Calculated properties

PBEsol, harmonic gives SrCdBiH in P3m1 (element: Sr) a frequency of the lowest optical phonon at the zone's centre by PBEsol (negative if imaginary) of 87 cm⁻¹, a highest phonon at Γ without the LO shift by PBEsol of 1161 cm⁻¹, a lowest phonon among the waves that double the cell (negative if imaginary) by PBEsol of 22 cm⁻¹, a most imaginary phonon (negative, or 0 if there is none) by PBEsol of 0 cm⁻¹, a top of the phonon spectrum by PBEsol of 1227 cm⁻¹ and a mean phonon frequency by PBEsol of 250 cm⁻¹.
PBEsol, harmonic predicts that HeCs2PdI6 in Fm-3m (element: Cs) has a frequency of the lowest optical phonon at the zone's centre by PBEsol (negative if imaginary) of 23 cm⁻¹, a highest phonon at Γ without the LO shift by PBEsol of 224 cm⁻¹, a lowest phonon among the waves that double the cell (negative if imaginary) by PBEsol of 20 cm⁻¹, a most imaginary phonon (negative, or 0 if there is none) by PBEsol of 0 cm⁻¹, a top of the phonon spectrum by PBEsol of 224 cm⁻¹ and a mean phonon frequency by PBEsol of 88 cm⁻¹.